DFT results

- Ca2ZnO3 (Immm): MACE-MPA-0 (machine-learned potential) polycrystalline shear modulus in the Voigt-Reuss-Hill approximation 41.29 GPa, VRH-averaged elastic modulus E 110.9 GPa, VRH Poisson's ratio 0.342, polycrystalline longitudinal elastic wave velocity vl 6.404 km/s, isotropic aggregate VS 3.136 km/s, θD from the mean sound velocity 448.8 K
- HfZr2CrC4 (P1, triclinic), chemically ordered, P1: MACE-MPA-0 (machine-learned potential) polycrystalline shear modulus in the Voigt-Reuss-Hill approximation 144.4 GPa, VRH-averaged elastic modulus E 352.9 GPa, maximum zone-centre vibrational frequency of the computational cell 699.2 1/cm, ΔE vs. C2/m order 8.409 meV per atom, VRH Poisson's ratio 0.222, polycrystalline longitudinal elastic wave velocity vl 7.145 km/s